1. Tl3Y5O12 [P63mc, No. 186]: HSE06 volume 14.8 Å³/atom
2. LiMgAgTe2 [I-4m2, No. 119]: LDA volume 26.3 Å³/atom
3. SrLa2Se4 [I-42d, No. 122]: r²SCAN+rVV10 and r²SCAN electron Frohlich coupling 1.49, electron polaron binding 37 meV, electron polaron mass 0.80 m_e, mean longitudinal polar phonon 25 meV
4. monoclinic Ga2O3, Hf–Ge defect pair (Hf(Ga)–Ge(Ga)): r²SCAN (remark: at or just beyond a band edge in HSE06) transition level above valence band (+2/0) 3.32 eV
5. TaS4 [C2/c], at 300 K: r²SCAN+rVV10 lattice thermal conductivity 7.0 W/(m K), isotopically pure lattice thermal conductivity 7.0 W/(m K), lattice thermal conductivity in 100 nm grains 4.2 W/(m K), lattice thermal diffusivity 4.3 mm²/s, isochoric heat capacity 1.61 MJ/(m³ K), heat capacity weighted anharmonic linewidth percent of frequency 0.92
6. Li4MoBr6F [F-43m, No. 216]: r²SCAN+U+rVV10 field gradient's asymmetry (Br) 0.90, quadrupole coupling size (Br) 167 MHz, highest NQR line (Br) 94.1 MHz, field gradient Vzz (F) 0.00 ×10²¹ V/m²
7. VMn4Ru [C2, No. 5]: r²SCAN states at the Fermi level 0.91 per eV per atom
8. YAm2O6 [Immm, No. 71]: r²SCAN interband ε2 (3 eV) 2.7, interband ε2 (5 eV) 5.4
9. NiPS4 [C2/m, No. 12]: HSE06 sizes of the largest moments within atomic spheres (Ni) 1.00 μB
10. TaW7As8 [Cm]: PBEsol volume 16.2 Å³/atom
11. FrHS2O7 [P-1]: r²SCAN distance to the next valence band 0.01 eV
12. ScAuHg [P4/mmm], on the lattice of ScAuAg: WC calculated band gap 0.00 eV
13. La5Ge3N [P63/mcm, No. 193], temperature: 300, bands: hse06, doping: 20: r²SCAN's bands fitted to HSE06's (with spin-orbit coupling) band gap of the bands used, in HSE06 with spin-orbit coupling, negative for an overlap -0.05 eV
14. TlPdTe [C2/m]: r²SCAN+rVV10 reflectance (450 nm) 52 %, reflectance (550 nm) 52 %, reflectance (633 nm) 50 %, reflectance (650 nm) 50 %
15. CsTlMnCl4Br2 [I-4m2, No. 119]: PBEsol+U largest spin moment on one atom 3.569 μB
16. U2Ir2Tl [P4/mbm, No. 127]: PET-OMat-S (machine-learned potential) volume 21.1 Å³/atom
17. 4H-GaP (10-16) surface: r²SCAN surface energy 1.03 J/m2 [experimental value: GaP (F-43m): surface energy 2.6 J/m² (single crystal, (100) face, indentation bend fracture)]
18. Ho5Bi3 [Pnma, No. 62]: r²SCAN+rVV10 states at the Fermi level per eV per atom of its element (Ho 5d) 0.92, states at the Fermi level per eV per atom of its element (Bi 6s) 0.007, states at the Fermi level per eV per atom of its element (Bi 6p) 0.085
19. V2MoNi [P4/mmm, No. 123]: r²SCAN magnetisation 0.36 T, spin polarisation at Fermi level 27 %
20. ZnMoN2 [P63mc, No. 186]: r²SCAN volume 10.5 Å³/atom
21. SiC [P3m1, No. 156]: HSEsol lowest optical phonon at the zone centre (negative if imaginary) 170.8 cm⁻¹
22. CrMn2Co [Fm-3m, No. 225]: PBEsol (remark: doubtful) density of states within about 0.4 eV of the Fermi level 0.620 states/eV per atom, spin polarisation near the Fermi level 31.71 %, largest spin moment on one atom 2.333 μB
23. Pb2Al2Si2O9 [Pbcn]: r²SCAN shifted to the HSE06 gap refractive index at 589 nm (along a) 1.96, refractive index at 589 nm (along b) 1.97, refractive index at 589 nm (along c) 1.97
24. HfP [P-6m2, No. 187]: PBEsol volume 17.9 Å³/atom